First-principles data

When hexagonal GeSb4Te7 [P-3m1] is calculated with rev-vdW-DF2, the cell volume V is 379.2 Å³ and the number of atoms in the cell is 12.
We ran DFT-HSE06 on rock salt-derived Mg$_2$NbN$_3$ [No. 12] and found that its cell volume V is 247.7 Å³ and its number of atoms in the cell is 24.
When Pb$_2$SiGe$_2$ [No. 8] is calculated with DFT-PBEsol, the unit-cell volume (Z = 4) is 569.3 Å³.
We ran r2SCAN+rVV10 on CsTaSBr$_4$ [No. 5] and found that its cell volume V (Z = 2) is 450.2 Å³.
When Pt3Ni2In [P4/mmm] is calculated with MS0 (remark: doubtful), the unit-cell volume (Z = 1) is 85.20 Å³.
When Ag$_6$W$_3$O$_8$(TeO$_3$)$_4$ [No. 15] is calculated with DFT-r2SCAN, the volume of the unit cell (Z = 4) is 1913 Å³.
When In$_4$PAs$_2$Sb [No. 8] is calculated with DFT-PBE, the unit-cell volume is 486.6 Å³ and the number of formula units Z is 2.
We ran DFT-r2SCAN on YCo$_4$Ni [No. 194] and found that its unit cell volume is 164.0 Å³ and its number of formula units Z is 2.
When SrFe$_2$As$_2$ [No. 139] is calculated with DFT (LDA), the unit cell volume (10 atoms) is 167.6 Å³.
When RhCoZnSn [No. 216] is calculated with SevenNet-0 (machine-learned potential), the cell volume is 233.7 Å³ and the number of formula units Z is 4.
We ran DFT-r2SCAN on Zr5Al3P [P63/mcm] and found that its cell volume is 358.4 Å³ and its number of formula units Z is 2.
When La$_4$Mn$_3$NiSi$_4$ [No. 25] is calculated with MACE-MPA-0 (machine-learned potential), the volume of the conventional unit cell is 249.4 Å³, the number of formula units Z is 1 and the volume per atom is 20.78 Å³.
We ran DFT-r2SCAN on MgAg$_5$ [No. 65] and found that its unit cell volume is 208.6 Å³ and its number of atoms in the cell is 12.
When BaRu$_2$GeP [No. 107] is calculated with DFT-HSE06, the volume of the conventional unit cell is 201.7 Å³, the number of formula units Z is 2 and the volume per atom is 20.17 Å³.
When ZrB$_{12}$ [No. 225] is calculated with vdW-DF2, the cell volume V (52 atoms) is 415.0 Å³.
We ran PET-MAD-S 1.6 (machine-learned potential) on Zn4SeTe3 [Cmmm] and found that its volume of the conventional unit cell (16 atoms) is 357.0 Å³ and its volume per atom is 22.31 Å³.